Calculated properties

Crystal; Symmetry; Functional; Result
Zn2Al2O5 (zinc aluminum oxide); #194; PBEsol+D3(BJ); "cell volume 182.2 Å³; number of formula units Z 2"
Y-Ni-Ga compound Y2Ni3Ga9; #63; GGA-PBE; "cell volume 908.3 Å³; number of formula units Z 4"
Sn2GeSi5; P-42m; DFT-LDA; "cell volume 187.4 Å³; number of formula units Z 1"
ordered Ga0.5Al0.5As; #156; r2SCAN+D3(BJ)-ATM; "cell volume 270.8 Å³; number of atoms in the cell 12"
MnNiSi4; P4/mmm; r²SCAN; cell volume (6 atoms) 76.76 Å³
K3MgCo2F9; P4/mmm; r2SCAN+U; "cell volume 197.6 Å³; number of formula units Z 1"
Pd-Zr-Ga compound Pd2ZrGa; #225; r2SCAN+D4; cell volume (Z = 4) 261.6 Å³
Sc3ZnC4 (scandium zinc carbide); #71; r²SCAN; "cell volume 186.9 Å³; number of formula units Z 2"
LiNbO3-type lithium osmate; #161; r²SCAN; "cell volume (hexagonal axes, 30 atoms) 293.4 Å³; volume per atom 9.780 Å³"
Nb3B2 (niobium boride); #127; GGA-PBEsol; "cell volume (Z = 2) 124.1 Å³; volume per atom 12.41 Å³"
La-Ni-Ga compound La3Ni4Ga2; #12; PET-OMat-S (machine-learned potential); cell volume (Z = 2) 356.0 Å³
ordered Ga0.75In0.25P0.75Sb0.25; #25; PET-OMAD-S (machine-learned potential); "cell volume 185.8 Å³; number of atoms in the cell 8"
Rb2NpO4 (rubidium neptunium oxide); #139; r2SCAN+U; "cell volume (14 atoms) 261.0 Å³; volume per atom 18.64 Å³"
Br2 Cl4 Mo1 Rb2; #139; HSE; "cell volume 570.7 Å³; number of atoms in the cell 18; volume per atom 31.71 Å³"
half-Heusler ScNiBi; -; r²SCAN; "cell volume 240.2 Å³; number of formula units Z 4; volume per atom 20.02 Å³"
NbHf3C4 (niobium hafnium carbide); #47; vdW-DF2; cell volume (8 atoms) 102.7 Å³